Calculated properties

compound & space group & method & result \\
\hline
Sc8Ge3AsTe4 & R-3m & r2SCAN & nearest neighbours (Sc–Ge) 2.72 Å; nearest neighbours (Sc–As) 2.75 Å; nearest neighbours (Sc–Te) 2.98 Å \\
In2S3 & R-3c & r²SCAN+rVV10, averaged at 300 K & mean hole mass 0.97 mₑ \\
HoCo2P2 & I4/mmm & r2SCAN & bulk modulus 164 GPa \\
Sb2O3 (antimony trioxide) & Pccn & r2SCAN & vibrational free energy (50 K) 57 meV/atom; vibrational free energy (100 K) 53 meV/atom; vibrational free energy (200 K) 39 meV/atom; vibrational free energy (298 K) 16 meV/atom; vibrational free energy (600 K) -90 meV/atom; vibrational free energy (1000 K) -288 meV/atom \\